First-principles data

[r2SCAN] ZrIn3 in I4/mmm, (101) surface, ending in half a plane of In over In and Zr: tensile surface stress τ averaged over in-plane directions = 1.6 N/m
[r2SCAN] BaPdIn2 intermetallic in No. 63, (100) surface plane, outermost layer BaPdIn2, subsurface BaPdIn2: tensile surface stress τ averaged over in-plane directions = 0.6 N/m